Computed values

Calculations on the (010) face of SrNi2Si in Pmmn, #59 (top layer Ni, then SrSi) with r²SCAN yield a surface relaxation Δz of the outer Ni atoms (relative to the slab center, outward positive) of -0.18 Å.
With r²SCAN, we obtain for Fe3CoPd2 in P4/mmm, #123 a V/N of 13.0 A^3/atom.
With r2SCAN with HSE06 band edges, we obtain for RuAl on Si(111) (remark: this method failed its lab check) an Ec − EF at the interface of 0.67 eV and an EF − Ev at the interface of 0.45 eV.
Calculations on ordered In0.5Al0.5P0.5As0.5 in Cc, #9 with r²SCAN yield a formation energy of -0.53 eV per atom.
With r²SCAN, we obtain for La3Al2Ge2 in Immm, #71 a Vzz(Al) of 0.99 ×10²¹ V/m², a (Vxx − Vyy)/Vzz at the Al site of 0.05, a modulus of the aluminum nuclear quadrupole coupling e²Qq/h of 3.51 MHz, a highest nuclear quadrupole resonance frequency of aluminum of 1.05 MHz, a Vzz(Ge) of -3.52 ×10²¹ V/m² and a (Vxx − Vyy)/Vzz at the Ge site of 0.34.
Calculations on Sc4Rh2CuZn in R-3m, #166 with r²SCAN yield an elastic stiffness constant C11 of 174 GPa, an elastic stiffness constant C12 of 89.4 GPa, an elastic stiffness constant C13 of 84.9 GPa, an elastic stiffness constant C33 of 178 GPa, an elastic stiffness constant C44 of 38.0 GPa and an elastic stiffness constant C14 of -6.3 GPa.
Calculations on KO2 in C2/c, #15 with r²SCAN yield an average QTAIM charge of K of 0.88 e and an average QTAIM charge of O of -0.44 e.
Calculations on a substitutional Bi impurity at the Te site (BiTe) (site 6 of 7) in ordered Zr0.75Ti0.25Se0.25Te1.75 in P3m1, #156 (1 in 21) with r2SCAN+rVV10 yield a DOS within ~0.4 eV of EF of 0.412 states/eV per atom.
With r²SCAN, we obtain for SrAg2O2 in I41/amd an electron DOS effective mass of 1.3 m_e, an effective density of states in the conduction band at room temperature of 3.6e+19 cm⁻³, a splitting between the lowest and second-lowest conduction bands of 0.56 eV, a hole eff. mass of 1.5 m_e, a mh* (DOS) of 2.4 m_e and a Nv at room temperature of 9.4e+19 cm⁻³.
Calculations on Ca2WSeO8 in P2/c, #13 (+0.75% uniaxial strain along [100]) with N12-SX yield a theoretical smallest direct gap of 5.986 eV.
With r2SCAN+rVV10, we obtain for Rb2AgCuCl4 in Fddd an electron effective mass of 0.45 m_e.
Calculations on CuGaSeS in Cc, #9 with r²SCAN yield a hole effective mass at 14° from the a* axis of 0.32 m_e, a hole effective mass along the b axis of 1.0 m_e and a hole effective mass at 14° from the c axis of 1.8 m_e.